Calculated properties

According to DFT-PBEsol, galena (PbS) has a unit cell volume of 208.2 Å³ and a number of atoms in the cell of 8.